r2SCAN meta-GGA run on Zn₂Ga [I4/mmm, No. 139] finished: reflectance (450 nm) = 83 %, reflectance (550 nm) = 72 %, reflectance (633 nm) = 66 %, reflectance (650 nm) = 66 %
r²SCAN+rVV10 run on UH₄C₈O₆ [P-1, No. 2] finished: theoretical least direct gap = 2.10 eV, theoretical band gap with spin-orbit coupling = 1.94 eV
r2SCAN meta-GGA run on Nb₂InSn [Pm, No. 6] finished: formation energy = -0.01 eV/atom
r2SCAN meta-GGA run on HoHg [Pm-3m], (110) surface, ending in HoHg over HoHg finished: surface energy = 1.04 J/m2
r²SCAN+U run on CrPaO₄ [Pbcn, No. 60] finished: mean Bader basin volume (Cr) = 7.6 Å³, mean Bader basin volume (Pa) = 15.7 Å³, mean Bader basin volume (O) = 12.9 Å³
r2SCAN meta-GGA run on FrOCN [Ima2, No. 46] finished: elastic constant (C44) = 7.8 GPa, elastic constant (C55) = 5.1 GPa, elastic constant (C66) = 6.5 GPa
r²SCAN+rVV10 run on cubic BaSnO₃(110) on a SiO₂(100) [I-42d] substrate finished: shortest distance across = 1.61 Å
G0W0 with spin-orbit coupling run on CdAlSbSe [R3m, No. 160] finished: theoretical band gap = 1.38 eV
r2SCAN meta-GGA run on beryllium selenide [P6₃/mmc, No. 194] finished: magnetic moment = 0.00 μB/atom
PBEsol+DMFT at 600 K with a fixed double counting, paramagnetic run on Mn₃FeNiSi₅ [P2₁2₁2₁, No. 19], double counting: fixed, bands: pbesol, kelvin: 600 finished: paramagnet's gap by DMFT = 0.0 eV, mass enhancement by DMFT = 1.77, electronic heat capacity coefficient γ by DMFT, per formula unit = 49.3 mJ/(mol K²), paramagnet's largest lasting local moment along one axis by DMFT = 0.87 μB, largest instantaneous local moment along one axis by DMFT = 2.04 μB
r2SCAN meta-GGA run on Ag₂MgO₄ [I4₁/a, No. 88] finished: electron effective mass = 2.00 m_e
r²SCAN+rVV10 run on SeF [P1, No. 1] finished: elastic constant (C45) = -0.3 GPa, elastic constant (C46) = -3.6 GPa, elastic constant (C56) = 0.4 GPa
r2SCAN meta-GGA run on Ca2FeIr3Ga4 [P-4m2] finished: states at the Fermi level per eV per atom of its element (Ca 3d) = 0.20, states at the Fermi level per eV per atom of its element (Fe 3d) = 0.69, states at the Fermi level per eV per atom of its element (Ir 5d) = 0.37, states at the Fermi level per eV per atom of its element (Ga 4s) = 0.052, states at the Fermi level per eV per atom of its element (Ga 4p) = 0.30
SevenNet-0 (machine-learned potential) run on ZrTiNbN3 [C2/c] finished: lowest optical phonon at the zone centre (negative if imaginary) = 51.47 cm⁻¹
r²SCAN with HSE06 band edges run on Cu₄CdZnSn₂S₈ [P-42m, No. 111], Sn vacancy (V_Sn), Wyckoff position 1d (0.5, 0.5, 0), growth conditions most favorable for the defect finished: formation energy with Fermi level at valence band top (charge 0) = 3.72 eV, formation energy with Fermi level at valence band top (charge -2) = 5.66 eV, formation energy with Fermi level at valence band top (charge -4) = 8.22 eV
r²SCAN + spin-orbit coupling run on Cu₂InGaTe₄ [I-42m, No. 121], conduction-band electrons (remark: The undoped crystal's own electrons and holes change the coefficient by 10 μV/K or more up to 10¹⁸ per cm³ at 300 K, up to 10¹⁹ at 600 K and up to 10¹⁹ at 900 K, and the second set's often at heavier doping and lower temperature too. Those values hang on the gap, and on giving electrons and holes the same relaxation time. r2SCAN usually makes a gap too narrow. HSE06 gives these bands a gap of 0.62 eV) finished: Seebeck coefficient at 900 K (doping 1e+18 per cm³) = -94 μV/K, Seebeck coefficient at 900 K (doping 1e+19 per cm³) = -133 μV/K, Seebeck coefficient at 900 K (doping 1e+20 per cm³) = -133 μV/K